## Tl3Y2SbS6 in C2/m
r²SCAN+rVV10 results
E(VB) − E(VB−1): 0.53 eV

## La2CoRhSi6 in Amm2
MACE-MPA-0 (machine-learned potential) results
atomic volume: 18 Å³ per atom

## PdCu3 (100) (Pm-3m)/yttrium dititanate (100) (Fd-3m)
r²SCAN+rVV10 with HSE06 band edges results
remark: this method failed a lab check: a barrier's change between two metals on one substrate
Schottky barrier Φ_n: 1.40 eV
Schottky barrier Φ_p: 3.10 eV

## La3FeAu(010) surface in C2/m, 5.7 Å thick film
WC results
calculated band gap E_g: 0.0 eV